Simulation summary

| Compound | Symmetry | Theory | Magnetic moment per formula unit [μB] |
|---|---|---|---|
| Li<sub>3</sub>Pd<sub>4</sub>Be<sub>16</sub>Al | R3m, #160 | r²SCAN | 0.00 |
| Bi4ZrSi5O18 | Pm | HSE06 | 0.00 |